Computed values

Formula & Space group & Theory & Remark & Result \\
\hline
Co$_6$PaSi$_4$ & P$\bar{6}$m2 & DFT (r2SCAN) & - & volume of the conventional unit cell 133.8 Å³; number of formula units Z 1; volume per atom 12.16 Å³ \\
SnTh & Pm$\bar{3}$m & r²SCAN+D3(BJ)-ATM & - & unit cell volume 57.68 Å³; number of atoms in the cell 2; volume per atom 28.84 Å³ \\
C$_9$H$_8$MnO$_8$ & P$\bar{1}$ & r²SCAN+rVV10 & - & volume of the unit cell (Z = 2) 471.1 Å³; volume per atom 9.060 Å³ \\
Sn3HfS3Se5 & P3m1 & r²SCAN+rVV10 & - & unit cell volume 298.7 Å³; number of formula units Z 1 \\
InSc & P4/mmm & DFT (r2SCAN) & - & volume of the conventional unit cell (2 atoms) 44.54 Å³; volume per atom 22.27 Å³ \\
Ga$_3$ZnTi$_4$ & Fmmm & DFT (r2SCAN) & - & cell volume 491.5 Å³; number of atoms in the cell 32 \\
Zr3O & R-3c & SevenNet-l3i5 (machine-learned potential) & - & cell volume V (hexagonal axes, 24 atoms) 436.8 Å³ \\
K2NaAlO3 & C2/m & DFT (r2SCAN) & - & unit-cell volume (Z = 4) 433.4 Å³; volume per atom 15.48 Å³ \\
Pb3SeTe2 & C2/c & MACE-MPA-0 (machine-learned potential) & - & unit cell volume (Z = 4) 808.6 Å³ \\
Cu$_5$Au$_2$ & C2/m & DFT-PBEsol & - & cell volume 183.8 Å³; number of formula units Z 2 \\
TiRhGaFe$_2$Mn$_7$Mg$_{11}$Ge$_7$O$_{40}$ & R3m & r²SCAN+U & - & volume of the unit cell (hexagonal axes, Z = 3) 2218 Å³; volume per atom 10.56 Å³ \\
AgLaSrS$_3$ & Pnma & DFT (r2SCAN) & - & volume of the conventional unit cell (Z = 4) 577.2 Å³ \\
Al$_3$CaSr$_2$Si$_3$ & P$\bar{6}$2m & DFT (r2SCAN) & - & unit cell volume (9 atoms) 217.2 Å³ \\
Al$_4$NiRhRu$_2$ & P4mm & HISS+SOC & - & conventional cell volume (Z = 1) 101.5 Å³ \\
V$_2$AlO$_4$ & Fd$\bar{3}$m & DFT-PBE & - & unit cell volume 567.8 Å³; number of formula units Z 8; volume per atom 10.14 Å³ \\
Ba$_2$As & Fm$\bar{3}$m & DFT (LDA) & - & conventional cell volume (12 atoms) 447.7 Å³ \\
MnFeNi2 & R3m & DFT (r2SCAN) & doubtful & unit cell volume (hexagonal axes) 141.4 Å³; number of atoms in the cell 12 \\
Bi$_3$SbS$_3$ & P2$_1$/m & DFT (r2SCAN) & - & conventional cell volume (14 atoms) 442.2 Å³ \\
ThFe5 & P6/mmm & DFT (r2SCAN) & - & unit cell volume (6 atoms) 91.44 Å³; volume per atom 15.24 Å³ \\
PbRu$_2$Ce$_2$ & Cmmm & DFT (r2SCAN) & - & conventional cell volume 224.7 Å³; number of formula units Z 2 \\
calcite-type CdCO$_3$ & - & DFT-PBEsol & - & unit cell volume (hexagonal axes, 30 atoms) 344.7 Å³ \\
FeMn$_3$Cs$_2$Sb$_4$ & Cmme & DFT (r2SCAN) & - & conventional cell volume 1248 Å³; number of atoms in the cell 40 \\
Na3SbO & P21 & r²SCAN+rVV10 & - & volume of the conventional unit cell 1270 Å³; number of formula units Z 12 \\
HgRbSe & Pmm2 & r²SCAN+rVV10 & - & cell volume (6 atoms) 252.9 Å³ \\